According to r2SCAN+rVV10, Tl2Hg3Ge2Se8 (space group C2, no. 5) has a mass density of 6.95 g/cm^3, an energy above the lowest-energy combination of other phases of -3 meV atom⁻¹ and a cohesive energy of 2.79 eV atom⁻¹.
At the r2SCAN+rVV10 level, RbSbSe2 (space group P-1, no. 2) shows a mass density of 4.31 g/cm^3 and a cohesive energy of 3.06 eV atom⁻¹.
At the r2SCAN level, YPt5 (space group P6/mmm, no. 191) shows a magnetization M of 0.00 μB/atom.
According to r2SCAN, RbKP2O6 (space group C2, no. 5) has a mass density of 2.83 g/cm^3, an energy above the lowest-energy combination of other phases of 19 meV atom⁻¹ and a cohesive energy of 4.96 eV atom⁻¹.